Calculated properties

PBE+U predicts that FeCo3Zn4O8 [Cm, #8] (remark: another spin order may be lower) has a net magnetic moment per formula unit of 7.01 μB.
r2SCAN+rVV10 gives LiCa2CuN2 [P4_2/mnm, #136] a net magnetic moment per formula unit of 0.00 μB.
DFT (r2SCAN) predicts that Ta2MoN [P2_1/c, #14] has a net magnetic moment per formula unit of 0.00 μB.
hybrid DFT (HSE06) predicts that GdCuAl4Ge2 [R-3m, #166] (remark: another spin order may be lower) has a net magnetic moment per formula unit of 7.03 μB.
DFT (r2SCAN) gives Ca3Zn2S5 [Pnma, #62] a net magnetic moment per formula unit of 0.00 μB.
PBEsol+SOC gives BaLuCuFeO5 [P4mm, #99] (remark: not the ground state) a net magnetic moment per formula unit of 4.61 μB.
r2SCAN+rVV10 predicts that In3SnO6 [Ia-3, #206] has a net magnetic moment per formula unit of 0.00 μB.
DFT (r2SCAN) gives ZrPt2Cu [P4/mmm, #123] a net magnetic moment per formula unit of 0.00 μB.
DFT (r2SCAN) predicts that Ca2P2Se6 [P21/c] has a net magnetic moment per formula unit of 0.00 μB.
DFT (r2SCAN) predicts that RaBa3SrO(O2)4 [I4mm, #107] has a net magnetic moment per formula unit of 0.00 μB.
DFT (PBE) gives Fe3Co2 [I4/mmm, #139] a net magnetic moment per formula unit of 11.45 μB.
r2SCAN+rVV10 gives Ge8Te7Se [R3m] a net magnetic moment per formula unit of 0.00 μB.
r2SCAN+rVV10 predicts that AuRhTe4 [P2/m, #10] has a net magnetic moment per formula unit of 0.00 μB.
DFT (LDA) predicts that Fe6PtAu [P4/mmm, #123] (remark: another spin order may be lower) has a net magnetic moment per formula unit of 15.39 μB.
hybrid DFT (HSE06) predicts that BaMnO3 (barium manganese trioxide) [P-3m1, #164] (remark: not the ground state) has a net magnetic moment per formula unit of 3.0 μB.
DFT (r2SCAN) predicts that Mg2ZnO3 [Cmc2_1, #36] has a net magnetic moment per formula unit of 0.00 μB.